Simulation summary

Crystal, Symmetry, Theory, Remark, Result
Y2MgCu2, Immm, DFT-r2SCAN, -, "resistivity × MFP, worst axis 24.5 ×10⁻¹⁶ Ω m²"
"cubic GaSb (110)/tetragonal AlInAs2 (100) [zincblende (110)] junction, coincidence cell 3", -, DFT-HSE06, this method missed its lab check, valence band offset (GaSb relative to AlInAs2) 0.84 eV; conduction band offset (GaSb relative to AlInAs2) 0.08 eV